DFT results

We ran r2SCAN+rVV10 on Ca₂CuSi in R3m, no. 160 and found that its colour parameter L* is 74, its CIELAB a* is -4, its b* (CIELAB color) is 5 and its C* value in CIELAB color space is 7.
When interstitial Li in rock-salt SrSe in Fm-3m (in the growth that favours it most) is calculated with r2SCAN+rVV10 with HSE06 band edges, the defect formation enthalpy with the Fermi energy at midgap is -0.30 eV.
We ran r2SCAN with HSE06's shift on amorphous Ge25Si9Se50Te16 (remark: a learned potential made the glass; this method failed a lab check: Tauc gap, between like materials) and found that its calculated Tauc optical gap is 1.173 eV.
We ran DFT (r2SCAN) on FER-type zeolite O₂Si in Immm, no. 71 and found that its DOS effective mass md* of the conduction band is 0.65 m_e, its electron effective density of states (Nc) at room temperature is 1.3e+19 per cm³, its energy separation between the two lowest conduction bands is 0.83 eV, its effective mass (holes) is 4.1 m_e, its DOS effective mass m*_DOS (holes) is 5.0 m_e and its 300 K effective density of valence-band states NV is 2.8e+20 per cm³.
When BaLaMnO₄ in Pnma, no. 62 is calculated with r2SCAN+U shifted to the HSE06 gap, the long-wavelength refractive index is 2.08, the optical permittivity ε_opt is 4.34, the 589 nm refractive index is 2.14, the birefringence in the long-wavelength limit is 0.042, the birefringence value (Δn) at λ = 589 nm is 0.052 and the Abbe number Vd is 27.
We ran HSEsol on AgAs₂LiTh in P3m1, no. 156 (remark: without LO-TO splitting) and found that its ω_max(Γ) is 355 cm⁻¹.
When AgS₈Ta₄ in P6₃/mmc, no. 194 is calculated with DFT (r2SCAN), the PDOS(EF) of silver 4d orbitals per eV per atom of Ag is 0.11, the PDOS(EF) of tantalum 5d orbitals per eV per atom of Ta is 0.91 and the PDOS(EF) of sulfur 3p orbitals per eV per atom of S is 0.14.
When ScSe₃Si in R3̄, no. 148 is calculated with r2SCAN + SOC (remark: The undoped crystal's own electrons and holes change the coefficient by 10 μV/K or more up to 10¹⁸ per cm³ at 900 K, and the second set's often at heavier doping and lower temperature too. Those values hang on the gap, and on giving electrons and holes the same relaxation time. r2SCAN usually makes a gap too narrow. HSE06 gives these bands a gap of 2.02 eV), the intrinsic electrical conductivity divided by the relaxation time at 900 K is 0.0028 ×10¹⁸ per Ω m s.
When FLi₃Te in Pm3̄m, no. 221 is calculated with r2SCAN+rVV10, the total magnetic moment per atom is 0.00 μB per atom.
We ran DFT (r2SCAN) on ErInPt₄ in F4̄3m, no. 216 and found that its colour parameter L* is 81, its CIELAB a* is -8, its b* (CIELAB color) is 5 and its C* value in CIELAB color space is 9.
When amorphous Sb28Te41S31 is calculated with r2SCAN+rVV10 (remark: a learned potential made the glass), the mass density ρm is 5.020 g/cm^3, the Young's modulus of elasticity is 20.137 GPa, the average coordination number Z is 2.417, the average bond length is 2.663 Å and the energy of formation is -0.064 eV/atom.
When CsCuF₆K₂ in P2₁/c, no. 14 is calculated with DFT (r2SCAN), the convex hull distance ΔE_hull is 48 meV/atom, the cohesive energy Ec is 3.69 eV/atom and the mass per unit volume is 3.62 g/cm^3.
We ran DFT (r2SCAN) on NaCmTiO₄ in P4/nmm, no. 129 and found that its per-atom curium 6d orbital population (occupied states) is 1.2, its occupied Cm 6d band center relative to the VBM is -3.16 eV, its per-atom curium 5f orbital population (occupied states) is 7.1, its occupied Cm 5f band center relative to the VBM is -1.12 eV, its Ti 3d electron count per atom (filled states) is 2.0 and its band center ε_3d − E_VBM of occupied Ti states is -4.06 eV.
We ran r2SCAN+U on CaCoF₅ in Cm, no. 8 and found that its main component Vzz of the EFG tensor at Ca is 2.06 ×10²¹ V/m², its asymmetry parameter η of the Ca EFG tensor is 0.61, its Ca quadrupolar coupling constant CQ (absolute value) is 2.03 MHz, its highest NQR transition frequency for Ca is 0.418 MHz, its main component Vzz of the EFG tensor at Co is 18.8 ×10²¹ V/m² and its asymmetry parameter η of the Co EFG tensor is 0.33.
We ran hybrid DFT (HSE06) on Tb7Cu2Te2 in Imm2 (remark: 4f levels left out) and found that its calculated band gap Eg is 0.00 eV.
When B₂C₂Mg in Pnnm, no. 58 is calculated with r2SCAN shifted to the HSE06 gap, the refractive index na at 589 nm is 3.27, the index of refraction along b at a wavelength of 589 nm is 2.55 and the refractive index n in the crystallographic c direction at λ = 589 nm is 3.02.